Computed values

Calculations on ZnPdPtTi [#119] (in the ScPtPdZn lattice) with PBEsol (remark: doubtful: two programs disagree under PBEsol) yield a c-axis Drude plasma frequency of 2.045 eV and a product of resistivity and electron mean free path along the c direction of 34.27 10⁻¹⁶ Ω m².